DFT results

We ran r2SCAN meta-GGA on tetragonal BiInTaO<sub>6</sub> [P4<sub>2</sub>nm] and found that its mean Bader basin volume V<sub>Bader</sub> of Bi is 15.4 Å3, its mean Bader basin volume V<sub>Bader</sub> of In is 11.6 Å3, its mean Bader basin volume V<sub>Bader</sub> of Ta is 9.2 Å3 and its mean Bader basin volume V<sub>Bader</sub> of O is 13.8 Å3.
We ran r2SCAN meta-GGA on orthorhombic PdPt<sub>14</sub>Sn [Amm2] and found that its average Bader charge of Pd is 0.01 e, its average Bader charge of Pt is -0.09 e and its average Bader charge of Sn is 1.23 e.
When C substituting for As at the Al(001)/GaAs(001) interface, As-terminated (sheet concentration of 1.56×10¹⁴ atoms/cm²) is calculated with HSE06 hybrid DFT (remark: an idealized interface; the same calculation in r2SCAN failed its lab check on Si and Ge), the energy change on moving the impurity from the main interface site to the As site in the bulk of GaAs is 0.89 eV, the energy of the impurity replacing As in the third atomic layer of GaAs with respect to the main interface site is 0.38 eV and the energy with respect to the main interfacial site when replacing arsenic in the first atomic layer of GaAs is 0.00 eV.
We ran r2SCAN meta-GGA on orthorhombic SrIn<sub>2</sub>Sn<sub>6</sub> [Cmmm] and found that its product of resistivity and electron mean free path along the least favourable axis is 22.4 ×10⁻¹⁶ Ω m².
We ran r2SCAN+rVV10 on tetragonal GaSb [P4<sub>2</sub>/mnm] (remark: has imaginary modes) and found that its frequency of the most unstable phonon mode is -13 cm-1, its frequency of the highest phonon mode is 243 cm-1 and its maximum longitudinal phonon frequency at the Gamma point is 243 cm-1. In experiments on GaSb (zincblende, F-43m), the zone-centre LO phonon is 240.3 cm⁻¹ (4.2 K, infrared reflection or Raman).
We ran PBEsol+SOC on Pt2B [I4/mcm] (on the lattice of Co2B) and found that its density of states within about 0.4 eV of the Fermi energy is 0.324 states/eV per atom.
When BaMg4Ge2Si [P4/mmm] is calculated with r2SCAN meta-GGA, the barium electric field gradient (V<sub>zz</sub>) is 7.11 ×10²¹ V/m², the EFG asymmetry (Ba) is 0.00, the magnitude of e²qQ/h at the Ba site is 40.6 MHz, the position of the highest-frequency peak in the barium NQR spectrum is 20.3 MHz, the magnesium electric field gradient (V<sub>zz</sub>) is 0.18 ×10²¹ V/m² and the EFG asymmetry (Mg) is 0.50.
We ran r2SCAN with HSE06's shift on a-La–Nb–O (19 at.% La, 15 at.% Nb and 66 at.% O) (remark: a learned potential made the glass) and found that its calculated band gap energy by the Tauc method is 4.667 eV and its index of refraction at 633 nm is 2.097.